Calculated properties

## Br6K2NaSc (space group No. 14)
r²SCAN+rVV10 results
distance between the nearest scandium and bromine atoms: 2.64 Å
distance between the nearest sodium and bromine atoms: 2.87 Å
distance between the nearest potassium and bromine atoms: 3.25 Å